compound  symmetry  functional  remark  result
ordered Ta1.75Nb0.25C  Pm  r²SCAN  -  unit-cell volume 165.9 Å³; number of atoms in the cell 12
YGaGe  P3m1  r²SCAN  -  unit-cell volume 63.18 Å³; number of atoms in the cell 3; volume per atom 21.06 Å³
B3AsPSb  Cm  OFR2  -  unit-cell volume (Z = 2) 171.9 Å³; volume per atom 14.33 Å³
ZrCoGe  P4/nmm  PBEsol  -  unit-cell volume 91.74 Å³; number of atoms in the cell 6; volume per atom 15.29 Å³
Y2InAlS6  R3  r²SCAN  -  unit-cell volume (hexagonal axes) 671.3 Å³; number of atoms in the cell 30
zinc sulfide  P6_3mc  HSE06  -  unit-cell volume 637.5 Å³; number of atoms in the cell 32
zinc germanium nitride  R3m  PBE  -  unit-cell volume (hexagonal axes) 143.5 Å³; number of formula units Z 3
Cd3AlB8  P6/mmm  HSE06  -  unit-cell volume (12 atoms) 124.3 Å³
Hf3VPd4Sn4  P-43m  r²SCAN  -  unit-cell volume 248.8 Å³; number of formula units Z 1
ordered Ta2W0.5Mo0.5Pt  Amm2  r²SCAN  -  unit-cell volume (16 atoms) 268.2 Å³; volume per atom 16.76 Å³
In5Sb3S3  Pmm2  HSE06  -  unit-cell volume (Z = 1) 366.7 Å³
BaSr2Y6O12  P-6  r²SCAN  -  unit-cell volume (Z = 1) 315.2 Å³
ReMo3Se8  P-6m2  GFN1-xTB (tight binding)  doubtful: it relaxed to a cell whose proportions differ from the given one's by over 8%  unit-cell volume (Z = 1) 238.6 Å³
Ba5Zn6  P-6m2  HSE06  -  unit-cell volume 355.3 Å³; number of atoms in the cell 11
2H-WSSe  -  GFN1-xTB (tight binding)  -  unit-cell volume (Z = 2) 106.6 Å³
Nb9Te2S3  P2_1/m  r²SCAN  -  unit-cell volume (28 atoms) 538.4 Å³